- Zn2GeSiN4 (P21), Li on Zn's site, site 2a at 0.08 0 0.37: DD-RSH-CAM (remark: further charges may be stable) transition level above valence band (0/-1) 1.21 eV, transition level below conduction band (0/-1) 3.59 eV
- Ni2Mg2Y3 (#65): r2SCAN elastic constant (C11) 85.1 GPa, elastic constant (C12) 45.0 GPa, elastic constant (C13) 49.3 GPa, elastic constant (C22) 75.8 GPa, elastic constant (C23) 38.6 GPa, elastic constant (C33) 86.6 GPa
- a-La0.39Ti0.37Si0.24O1.805: r²SCAN+rVV10 (remark: a learned potential made the glass) density 4.672 g/cm³, Young's modulus 89.647 GPa, mean coordination of the cations 5.888, mean bond length 2.172 Å, formation energy -3.463 eV/atom
- Mn3Co4Ge (I4/mmm), +1.6% biaxial strain in the (100) plane: PBEsol lowest optical phonon at the zone centre (negative if imaginary) 162.5 cm⁻¹
- Cs2Tl2Te2Se (C2/m): r²SCAN+rVV10 reflectance (450 nm) 22 %, reflectance (550 nm) 31 %, reflectance (633 nm) 48 %, reflectance (650 nm) 49 %
- Ca3Na2I8 (#12): r²SCAN+rVV10 field gradient Vzz (Na) 0.22 ×10²¹ V/m², field gradient's asymmetry (Na) 0.11, quadrupole coupling size (Na) 0.548 MHz, highest NQR line (Na) 0.275 MHz
- LiSi2N3 (Cmc21), holes: HSE06+SOC Seebeck coefficient at 300 K (doping 1e+18 per cm³) 690 μV/K, Seebeck coefficient at 300 K (doping 1e+19 per cm³) 492 μV/K, Seebeck coefficient at 300 K (doping 1e+20 per cm³) 294 μV/K, Seebeck coefficient at 300 K (doping 1e+21 per cm³) 109 μV/K
- Fe5Co3 (I4/mmm): r2SCAN interband ε2 (3 eV) 17, interband ε2 (5 eV) 5.2
- Fr2KYBr6 (Fm-3m): PBEsol shear modulus (Hill average) 4.86 GPa, Young's modulus (Hill average) 13.18 GPa, elastic constant C11 37.15 GPa, elastic constant C12 4.36 GPa, elastic constant C44 1.46 GPa
- SnCa2S4 (#55): PBEsol volume 22.2 Å³ per atom
- AlCuTeS(101) surface (#24), terminated by Te over Al, from the bulk band edges: r2SCAN surface electron affinity 3.92 eV
- reidite (ZrSiO4) (#88), substitutional N on the O site (NO): HSE06 transition level above valence band (+3/+2) 0.95 eV, transition level below conduction band (+3/+2) 5.03 eV, transition level above valence band (+2/+1) 1.20 eV, transition level below conduction band (+2/+1) 4.78 eV, transition level above valence band (+1/0) 1.53 eV, transition level below conduction band (+1/0) 4.45 eV
- FeCu3S4(112) surface (#121), terminated by Cu3Fe over 4 S and, on the other side, terminated by 4 S over Cu3Fe: r2SCAN mean surface energy 0.56 J/m², mean tensile surface stress averaged over directions -0.6 N/m
- PbGe2Br6 (C2/m): rev-vdW-DF2 median energy of the optical transitions 4.804 eV
- α-VLi7N4, for T = 300 K: r2SCAN cubic forces at classical thermal displacements percent of harmonic 16, four phonon percent of heat carrying phonons scattering 13, tunnelling percent of conductivity 17
- MgMoO4·H2O (#2), missing H atom (VH), most favourable growth environment for this defect, position 2i, (x, y, z) = (0.42, 0.91, 0.81): r²SCAN with HSE06 band edges formation energy with Fermi level at valence band top (charge +3) -0.04 eV, formation energy with Fermi level at valence band top (charge +2) -0.33 eV, formation energy with Fermi level at valence band top (charge +1) 0.32 eV, formation energy with Fermi level at valence band top (charge 0) 2.08 eV, formation energy with Fermi level at valence band top (charge -1) 4.36 eV